## La2Co2O5 in Pnma
r2SCAN+U shifted to the HSE06 gap results
direct absorption onset at α = 1 μm⁻¹: 3.80 eV
calculated absorption edge offset above Eg: 0.52 eV
direct absorption onset at α = 10 μm⁻¹: 4.16 eV
linear absorption coefficient (direct transitions, 589 nm): 0.00 per μm
limiting efficiency of a 0.5-micrometre-thick solar cell based on the direct absorption spectrum: 0.5 %

## C20H32Ag2N6O6P2 in P-1, #2
r2SCAN+rVV10 shifted to the HSE06 gap results
direct absorption onset at α = 1 μm⁻¹: 3.82 eV
calculated absorption edge offset above Eg: 0.24 eV
direct absorption onset at α = 10 μm⁻¹: 4.54 eV
linear absorption coefficient (direct transitions, 589 nm): 0.00 per μm
limiting efficiency of a 0.5-micrometre-thick solar cell based on the direct absorption spectrum: 0.4 %

## C5H9Br3O2 in P2_1/m, #11
r2SCAN+rVV10 shifted to the HSE06 gap results
direct absorption onset at α = 1 μm⁻¹: 4.41 eV
calculated absorption edge offset above Eg: 0.43 eV
direct absorption onset at α = 10 μm⁻¹: 5.83 eV
linear absorption coefficient (direct transitions, 589 nm): 0.00 per μm
limiting efficiency of a 0.5-micrometre-thick solar cell based on the direct absorption spectrum: 0.0 %

## LiGa(SeO3)2 in I-42d, #122
r2SCAN shifted to the HSE06 gap results
direct absorption onset at α = 1 μm⁻¹: 6.14 eV
calculated absorption edge offset above Eg: 0.02 eV
direct absorption onset at α = 10 μm⁻¹: 6.22 eV
linear absorption coefficient (direct transitions, 589 nm): 0.00 per μm
limiting efficiency of a 0.5-micrometre-thick solar cell based on the direct absorption spectrum: 0.0 %

## CsRbGa2As2O7 in Imm2, #44
r2SCAN shifted to the HSE06 gap results
direct absorption onset at α = 1 μm⁻¹: 5.04 eV
calculated absorption edge offset above Eg: 0.23 eV
direct absorption onset at α = 10 μm⁻¹: 5.45 eV
linear absorption coefficient (direct transitions, 589 nm): 0.00 per μm
limiting efficiency of a 0.5-micrometre-thick solar cell based on the direct absorption spectrum: 0.0 %

## Ti2ICl3 in Pmn2_1, #31
r2SCAN+U+rVV10 shifted to the HSE06 gap results
direct absorption onset at α = 1 μm⁻¹: 2.77 eV
calculated absorption edge offset above Eg: 0.16 eV
linear absorption coefficient (direct transitions, 589 nm): 0.00 per μm
limiting efficiency of a 0.5-micrometre-thick solar cell based on the direct absorption spectrum: 6.0 %

## Ba2ScPuO6 in P-1
r2SCAN shifted to the HSE06 gap results
direct absorption onset at α = 1 μm⁻¹: 3.81 eV
calculated absorption edge offset above Eg: 0.87 eV
direct absorption onset at α = 10 μm⁻¹: 4.79 eV
linear absorption coefficient (direct transitions, 589 nm): 0.00 per μm
limiting efficiency of a 0.5-micrometre-thick solar cell based on the direct absorption spectrum: 0.8 %

## C6H16Cl6HfN2S2 in P2_1/c, #14
r2SCAN+rVV10 shifted to the HSE06 gap results
direct absorption onset at α = 1 μm⁻¹: 4.99 eV
calculated absorption edge offset above Eg: 0.00 eV
direct absorption onset at α = 10 μm⁻¹: 5.14 eV
linear absorption coefficient (direct transitions, 589 nm): 0.00 per μm
limiting efficiency of a 0.5-micrometre-thick solar cell based on the direct absorption spectrum: 0.0 %